wurtzite MgSe (P63mc), -1% biaxial strain in the (0001) plane by PET-OMat-S+D3(BJ) (machine-learned potential) → strain-induced change in total energy 1.246 meV per atom, direction-averaged in-plane stress σ_ip (positive for tension) -0.777 GPa
beta-Ga2O3 (C2/m), +2% uniaxial strain along [010] by PET-OMAD-S (machine-learned potential) → strain-induced change in total energy 3.257 meV per atom, uniaxial stress (+ tensile, − compressive) 4.840 GPa
TaVC2 (R3m) by optB88-vdW → DOS within ~0.2 eV of E_F 0.542 states/eV per atom, ⟨v_F⟩ 3.444 10⁵ m/s
Rb2Zn3SiP4 (C222) by LAK → ρ 3.73 g/cc, decomposition energy ΔE_d (compound minus competing phases) 35 meV per atom
LiBeB2N3 (Cmcm) by r²SCAN+rVV10 → ρ 2.13 g/cc, decomposition energy ΔE_d (compound minus competing phases) 12 meV per atom, cohesive energy 5.88 eV atom⁻¹
Hf3TaB8 (P6/mmm) by GGA-PBEsol → ρ 11.65 g/cc, average nearest-neighbor distance 2.019 Å, lattice constant a 6.225 Å, lattice constant c 3.409 Å, average distance d_avg from Hf to the 12 nearest atoms 2.479 Å, average distance d_avg from Ta to the 12 nearest atoms 2.469 Å
NaReN2 (P63/mmc) by r²SCAN → formation enthalpy -0.5 eV atom⁻¹
iron selenide (FeSe) (P4/nmm) by r²SCAN → formation enthalpy -0.4 eV atom⁻¹; vs measured: formation enthalpy -69 kJ/mol, or -0.358 eV/atom (298 K)
K2(BH4)Cl (P-4m2) by the Bethe-Salpeter equation (on r²SCAN's bands) → BSE-calculated electron–hole binding energy of the lowest-lying spin-singlet exciton 1.597 eV, splitting between the lowest singlet and the lowest bright exciton 0.000 meV, total oscillator strength per unit volume of the lowest-energy bright exciton 5.24 per nm³, f_osc (first bright exciton, optimal polarization) 7.9 per nm³, singlet–triplet exchange splitting of the lowest exciton 258.7 meV
(AsCl3)(AsF3) (Pmn21) by r²SCAN+rVV10 → ρ 2.96 g/cc, decomposition energy ΔE_d (compound minus competing phases) 23 meV per atom, cohesive energy 3.17 eV atom⁻¹
Cu3InGa2O6 (C2/m) by PET-OMAD-S (machine-learned potential) → transverse elastic wave velocity in the polycrystal 2.889 km s⁻¹, elastic-constant Debye temperature T_D 424.8 K
NaScRuH6 (F-43m) by r²SCAN → ρ 3.81 g/cc, decomposition energy ΔE_d (compound minus competing phases) -70 meV per atom, cohesive energy 3.32 eV atom⁻¹